Simulation summary

crystal  symmetry  functional  remark  result
triclinic Hf2MoO6  P-1, #2  r2SCAN+U  -  mean spins with what they induce (Mo) 2 μB
monoclinic TiV2O6  C2/m, #12  r2SCAN+U  -  mean spins with what they induce (V) 1 μB
tetragonal ZnOs2O6  P4_2/mnm, #136  r2SCAN  With all its spins parallel, the crystal lies 93 meV per spin above this order in r2SCAN, which is far less than in the model. So its spins don't follow the model, and none of these values can be relied on  mean spins with what they induce (Os) 1.99 μB
CrTa2F12  P-1  r2SCAN+U+rVV10  -  mean spins with what they induce (Cr) 4 μB
BiAlCrO6  P42nm  r2SCAN  -  mean spins with what they induce (Cr) 2 μB
tetragonal ScCo2NiC  P4/mmm, #123  r2SCAN  -  mean spins with what they induce (Co) 1.56 μB
tetragonal TiVAu  P4/nmm, #129  r2SCAN  -  mean spins with what they induce (V) 1.84 μB
orthorhombic ZnPdRh2O6  Cmmm, #65  r2SCAN  -  mean spins with what they induce (Rh) 0.83 μB
tetragonal NaAgCoBr4  I-4, #82  r2SCAN+U+rVV10  -  mean spins with what they induce (Co) 3 μB
monoclinic CsK2Mn(PO4)2  C2/m, #12  r2SCAN+U  -  mean spins with what they induce (Mn) 4 μB
triclinic RbMnI3  P-1, #2  r2SCAN+U+rVV10  -  mean spins with what they induce (Mn) 5 μB
EuMn2As2  P-3m1  r2SCAN+U  -  mean spins with what they induce (Eu) 7.02 μB; mean spins with what they induce (Mn) 4.59 μB